Calculated properties

Pr2Zn2Al4SiGe (Amm2, #38)
functional: DFT-HSE06
computed electronic band gap: 0.00 eV

Mo3WO12 (P1, #1), +3% (001) biaxial strain
functional: HISS+SOC
computed electronic band gap: 3.47 eV

CrTa4Se4 (Pbam, #55)
functional: DFT-HSE06
computed electronic band gap: 0.00 eV

mercurous fluoride (I4/mmm, #139), external pressure of 1.5 GPa
functional: GW (G₀W₀@r²SCAN)
computed electronic band gap: 3.21 eV

Hf4Nb4Mo (I4/mmm, #139), -1.2% [100] uniaxial strain
functional: optPBE-vdW
computed electronic band gap: 0.00 eV

NaReBr6 (C2/m)
functional: DFT-HSE06
computed electronic band gap: 0.45 eV

La2MgSn2 (P4/mbm, #127)
functional: DFT-r2SCAN
computed electronic band gap: 0.00 eV

Rb3CeV2O8 (P-3m1)
functional: DFT-HSE06
computed electronic band gap: 2.69 eV

PbMo(BO3)2 (R-3, #148)
functional: DFT-HSE06
computed electronic band gap: 1.47 eV

GaAl3As4 (P-43m)
functional: DD-r²SCANH with spin-orbit coupling
computed electronic band gap: 1.96 eV
experimental value: Ga0.25Al0.75As (alloy, F-43m): band gap 2.0 eV (300 K, indirect, Schottky barrier photoresponse)

In4PAs2Sb (P-4m2, #115)
functional: DFT-HSE06
computed electronic band gap: 0.34 eV

BaSrPdPt (Amm2)
functional: DFT-r2SCAN
computed electronic band gap: 0.00 eV